Calculated properties

compound	space group	theory	result
Ni5IrCu2	Immm	r2SCAN	fractional change in magnetic moment per fractional change in volume 1.53; bulk modulus 218 GPa
L12 CoNi3	Pm-3m	r2SCAN	fractional change in magnetic moment per fractional change in volume 0.46; bulk modulus 214 GPa
TiCu4Zn8	I4/mmm	r2SCAN	fractional change in magnetic moment per fractional change in volume 3.78